DFT results

CaPd2Ga [R-3m] by r2SCAN => 4d-projected electron count per Pd site in the occupied bands 9.5, occupied Pd 4d band centre relative to EF -3.18 eV, 4s-projected electron count per Ga site in the occupied bands 1.3, occupied Ga 4s band centre relative to EF -6.70 eV, 4p-projected electron count per Ga site in the occupied bands 2.4, occupied Ga 4p band centre relative to EF -2.94 eV
Ti4TaB4N3 [P-3m1] by PBEsol => E_form -1.4 eV/atom
CaHfSb [P4/nmm] by r2SCAN+rVV10 => bulk modulus 69 GPa
HfFePd6 [P4/mmm] by PBEsol+DMFT => largest local d moment surviving at long times in the paramagnet 2.981 μB, largest equal-time local magnetic moment of any d shell 3.083 μB
ZrMnSb₂ [P3̄m1] by r2SCAN => Zr 4d PDOS at EF (states/eV/Zr atom) 0.74, Mn 3d PDOS at EF (states/eV/Mn atom) 0.31, Sb 5s PDOS at EF (states/eV/Sb atom) 0.012, Sb 5p PDOS at EF (states/eV/Sb atom) 0.22
LaNb3O9 [C2/m] by r2SCAN shifted to the HSE06 gap => 589 nm index of refraction with vibration direction approximately normal to (100) 2.26, index of refraction along b at a wavelength of 589 nm 2.31, refractive index (589 nm, 7° from c) 2.32
Hg3SSe2 [P3m1] by r2SCAN => V/N 29 Å^3/atom
Ti₂InC [R3m] by r2SCAN => ε2 at 3 eV excluding the intraband (Drude) term 15, ε2 at 5 eV excluding the intraband (Drude) term 11
C32H28F6N8O4Zn [P-1], H vacancy, site 2i at 0.15 0.69 0.35, in equilibrium with the phases into which the crystal would decompose by r2SCAN+rVV10 with HSE06 band edges (remark: further charges may be stable) => formation energy (EF = Eg/2) 2.05 eV
K6Te2Se [Immm] by r2SCAN+rVV10 shifted to the HSE06 gap => static index of refraction (electronic only) 1.86, high-frequency dielectric constant ε∞ 3.45, 589 nm refractive index 1.97, zero-frequency electronic birefringence Δn(0) 0.002, Δn at 589 nm 0.003, Abbe number (νd) 9.7
R-3m NaYS2(0001) on R-3m RbLuSe2(0001) by r2SCAN+rVV10 with HSE06 band edges => valence-band edge of NaYS₂ above that of RbLuSe₂ -1.08 eV, conduction-band edge of NaYS₂ above that of RbLuSe₂ -0.552 eV
NaSrHfNbO6 [F-43m] by HSE06 => magnetic moment per atom 0.0 μ_B/atom
CaCu₄Ge [F4̄3m] by r2SCAN => V/N 15 Å^3/atom
CuAlTe₂ [Pm] by r2SCAN+rVV10 => mdh* 0.90 m₀, effective density of states for holes at room temperature 2.1e+19 cm^-3, VB1–VB2 splitting 0.04 eV
Rb₂AuCl [Cmcm] by r2SCAN+rVV10 => principal EFG component Vzz at the Cl site -0.53 ×10²¹ V/m², electric field gradient asymmetry η at the chlorine nucleus 0.31, magnitude of the Cl quadrupole coupling constant 1.04 MHz, highest NQR transition frequency for Cl 0.529 MHz
Y₃Co₄Ge₄ [I4̄3m] by r2SCAN => Y 4d PDOS at EF (states/eV/Y atom) 0.42, Co 3d PDOS at EF (states/eV/Co atom) 0.47, Ge 4s PDOS at EF (states/eV/Ge atom) 0.015, Ge 4p PDOS at EF (states/eV/Ge atom) 0.18
La3Pt2Sn3 [Cmcm] by r2SCAN => 5s-projected electron count per Sn site in the occupied bands 1.4, occupied Sn 5s band centre relative to EF -7.44 eV, 5p-projected electron count per Sn site in the occupied bands 2.8, occupied Sn 5p band centre relative to EF -2.36 eV
Cu₂CdGeSeS₃ [Cm] by GW (G₀W₀@r2SCAN) => quasi-particle pole strength at the valence band top 0.69, quasiparticle weight at the conduction band minimum 0.75
Sr₅CaO₆ [C2/m] by r2SCAN => elastic stiffness C11 178 GPa, elastic stiffness C12 54.4 GPa, elastic stiffness C13 57.6 GPa, elastic stiffness C22 177 GPa, elastic stiffness C23 57.4 GPa, elastic stiffness C33 174 GPa
V₂Zn₃ [I4/mmm] by r2SCAN => ε1 at 633 nm 14, imaginary relative permittivity (2nk) at 633 nm 26
Na2YSbSe4 [P2/m] by r2SCAN+rVV10 => electron DOS effective mass 0.55 m₀, conduction band effective density of states Nc at room temperature 1e+19 cm^-3, gap to the next-higher conduction band 0.76 eV, hole effective mass mh* 0.47 m₀, mdh* 0.64 m₀, effective density of states for holes at room temperature 1.3e+19 cm^-3
Al₂GeSe [I4̄2d] by r2SCAN+rVV10 => lattice thermal conductivity along the a axis at room temperature from the Boltzmann transport equation with r2SCAN 24.37 W/m-K, b-axis κl at room temperature obtained by solving the BTE with the r²SCAN functional 24.37 W/m-K, c-axis phonon thermal conductivity κph at room temperature (Boltzmann transport equation, r²SCAN meta-GGA) 22.77 W/m-K, Λ50 at room temperature (phonon BTE, r2SCAN) 261.6 nm, average LTC at room temperature excluding isotope scattering, from r2SCAN Boltzmann transport calculations 25.35 W/m-K, r2SCAN BTE 4ph share of heat-carrying phonon scattering at room temperature 9.9 %
Au₂Ag₂SnSb [I4mm], in the Au₂Cu₂SnSb lattice by r2SCAN => lowest optical phonon frequency at Γ (imaginary shown as negative) 47.56 1/cm
Si₂(CN₂)N₂ [Aea2], interstitial tungsten (Wᵢ) by r2SCAN with HSE06 band edges (remark: further charges may be stable) => number of unpaired electrons (q = +3) 1, number of unpaired electrons (q = +2) 0.00, number of unpaired electrons (q = +1) 1, number of unpaired electrons (q = 0) 0.00, number of unpaired electrons (q = -1) 1, number of unpaired electrons (q = -3) 1
Zr₃Pt₄ [R3̄] by r2SCAN => ε2 at 0.5 eV excluding the intraband (Drude) term 79, ε2 at 0.75 eV excluding the intraband (Drude) term 58, ε2 at 1 eV excluding the intraband (Drude) term 39, ε2 at 1.25 eV excluding the intraband (Drude) term 30, ε2 at 1.5 eV excluding the intraband (Drude) term 27, ε2 at 2 eV excluding the intraband (Drude) term 21
SrNiAs [P6₃/mmc] by r2SCAN => Ni–As nearest-neighbor distance 2.35 Å, Sr–Ni nearest-neighbor distance 3.26 Å
Y2Fe3Al [R-3m] by r2SCAN => ωp,mid/ωp,max (principal values) 0.83, solar absorption efficiency of a flat surface 42 %, T_vis (daylight, 10 nm thick film) 21 %, −ε1/ε2 at 633 nm 0.05, power reflection coefficient at 633 nm 55 %, difference in reflectivity between polarization directions at a wavelength of 633 nm 6 points
EuIrTlH₆ [F4̄3m] by HSE06 => calculated minimum direct band gap 2.13 eV
NaCr₄N₄ (130) [I4/m] by r2SCAN => work function Φ 3.4 eV
AlTaO₄ (401̄) [C2/m], top layer 2 O, then Ta, from the bulk band edges by r2SCAN => valence band maximum below the vacuum level 7.8 eV
GdAl2 [Fd-3m] by r2SCAN => magnetic moment per atom 2.5 μ_B/atom [experiment: saturation moment per atom = 2.37 μB]
MgMn₄O₈ [P1̄] by r2SCAN+U => magnetic moment per atom 0.0 μ_B/atom